Computed values

- triclinic SrCuAgSnSSe3 (P1): r2SCAN unit cell volume (8 atoms) 203.0 Å³
- rhombohedral Rb3K3CaBr8 (R-3m): r2SCAN+rVV10 conventional cell volume (hexagonal axes) 1757 Å³, number of formula units Z 3
- L12-ordered CoNi3: PET-OMat-S (machine-learned potential) unit-cell volume (Z = 1) 43.15 Å³, volume per atom 10.79 Å³
- monoclinic In2CdTe2 (P2_1/m): r2SCAN unit cell volume 313.7 Å³, number of atoms in the cell 10
- orthorhombic KY(TeO3)2 (Pnma): HSE06 unit-cell volume 729.2 Å³, number of atoms in the cell 40
- cubic ScNi2Pb (Fm-3m): r2SCAN conventional cell volume (16 atoms) 250.7 Å³
- orthorhombic MoF6: r2SCAN+U+rVV10 cell volume (Z = 4) 375.2 Å³
- triclinic CaCoRuO5 (P-1): r2SCAN cell volume V 192.3 Å³, number of formula units Z 2, volume per atom 12.02 Å³
- trigonal LiNiO6Br (P312): PW91 cell volume (9 atoms) 97.19 Å³, volume per atom 10.80 Å³
- monoclinic Sc3Au2Zn2Sn2 (Cm): SevenNet-0 (machine-learned potential) volume of the conventional unit cell 359.8 Å³, number of atoms in the cell 18, volume per atom 19.99 Å³
- Heusler Ru2HfSn: optB86b-vdW unit cell volume 262.4 Å³, number of formula units Z 4
- trigonal CoPt2Cu2 (P-3m1): PET-OMat-S (machine-learned potential) volume of the unit cell (5 atoms) 67.21 Å³
- triclinic TiVClF5 (P1): r2SCAN+U unit cell volume 112.6 Å³, number of formula units Z 1, volume per atom 14.08 Å³
- rhombohedral Al3N2As (R32): rVV10 unit cell volume (hexagonal axes, Z = 6) 736.4 Å³
- triclinic IrNb3Mo2Te8 (P1): r2SCAN+rVV10 volume of the conventional unit cell 367.6 Å³, number of formula units Z 1
- tetragonal YHfSb (P4/nmm): PET-OMat-S (machine-learned potential) cell volume (Z = 2) 151.3 Å³